Calculations on Cl vacancy in Hg2PBrCl in C2/m (in equilibrium with the phases into which the crystal would decompose) with r²SCAN+rVV10 with HSE06 band edges yield a formation energy with Fermi level at valence band top (charge +1) of -1.07 eV and a formation energy with Fermi level at valence band top (charge -1) of 2.18 eV.

Calculations on CaAuZn2Al in Imm2 with r²SCAN yield an elastic constant (C11) of 81.7 GPa, an elastic constant (C12) of 58.3 GPa, an elastic constant (C13) of 74.8 GPa, an elastic constant (C22) of 89.1 GPa, an elastic constant (C23) of 63.3 GPa and an elastic constant (C33) of 112 GPa.

Calculations on the (100) surface of Si2ON2 in Cmc21 (ending in half a plane of O over Si) with r²SCAN yield a filled surface states above valence top of 1.90 eV, an empty surface states below conduction bottom of 1.09 eV and a tensile surface stress averaged over directions of -1.8 N/m.

With r²SCAN, from the Fermi surface, we obtain for Sb2Te2I in I4/mmm a mean plasma frequency of 5.58 eV.